## CsPSSe₂ [Immm]
DFT (PBEsol) results
unit-cell volume (Z = 4): 636.6 Å³

## BaIn₂Se₅Sr [Cmc2₁]
r2SCAN meta-GGA results
unit-cell volume: 1037 Å³
number of formula units Z: 4
volume per atom: 28.81 Å³